ZnZrN2 (Pna21) / DFT-HSE06 / calculated smallest direct gap: 4.04 eV / calculated band gap with SOC: 3.74 eV
perovskite GdMnO3 / r2SCAN+D3 / calculated smallest direct gap: 0.09 eV